Simulation summary

Task: estimate the SOGGA result for RhNiZn2 in I4/mmm.
Answer: volume of the unit cell (8 atoms) 98.19 Å³

Q: What does r²SCAN give for CaPt5 in P6/mmm?
A: The volume of the unit cell (6 atoms) is 108.8 Å³.

Task: estimate the r²SCAN result for Rb3AuH4 in Pmmn.
Answer: volume of the unit cell (16 atoms) 336.5 Å³ and volume per atom 21.03 Å³

Task: estimate the r²SCAN result for Pb2HfTiO6 in Imm2.
Answer: volume of the unit cell 283.3 Å³ and number of formula units Z 2